| compound | symmetry | theory | result |
|---|---|---|---|
| Fe3GaSn2 | P6/mmm | r2SCAN | cell volume (Z = 1) 102.9 Å³; volume per atom 17.15 Å³ |
| CuMg2InS4 | I-42m | r2SCAN | cell volume 351.0 Å³; number of formula units Z 2; volume per atom 21.94 Å³ |